DFT results

Crystal & Symmetry & Method & Result \\
\hline
V4GeC2Sb & P-6m2, #187 & DFT (r2SCAN) & plasma energy 3.71 eV; Fermi velocity vF (rms) 3.85 ×10⁵ m/s; figure of merit ρ0λ 15.7 ×10⁻¹⁶ Ω m²; lowest plasma frequency ωp 3.35 eV; max. plasma freq. 3.88 eV; ρλ along the most favorable axis 14.4 ×10⁻¹⁶ Ω m² \\
orthorhombic Ca3SiO(110) on a hexagonal MoSe2(0001) substrate & - & r2SCAN+rVV10 & separation work 0.689 J m⁻²; closest atomic contact across the interface 2.56 Å; interfacial dipole energy -1.71 eV \\